DFT results

## Y2NiZn [P4/mmm]
HISS results
unit cell volume: 84.19 Å³
number of formula units Z: 1

## La3LuO6 [Pm]
PBEsol results
unit cell volume: 151.5 Å³
number of formula units Z: 1